DFT results

DFT (r2SCAN) run on intermetallic HfZr2Pd2 [P4/mbm] (remark: elastically unstable) finished: elastic stiffness constant C11 = 153 GPa, elastic stiffness constant C12 = 166 GPa, elastic stiffness constant C13 = 117 GPa, elastic stiffness constant C33 = 179 GPa, elastic stiffness constant C44 = 49.2 GPa, elastic stiffness constant C66 = 56.0 GPa
r2SCAN+rVV10 run on In (101)/YOF (0001) interface (remark: this method failed a lab check: a work of adhesion's change between two substrates) finished: interfacial cleavage energy = 0.32 J/m², work of adhesion Wad (at most 2γ_metal) = 0.32 J/m², contact angle θ = 112 degrees
PET-OMat-S (machine-learned potential) run on cadmium lead sulfide CdPb2S3 [Immm] finished: lowest optical phonon frequency at Γ (imaginary shown as negative) = -51.09 cm^-1
r2SCAN+rVV10 run on PdSbSe3 [P21/m] finished: formation energy from the elements = -0.3 eV per atom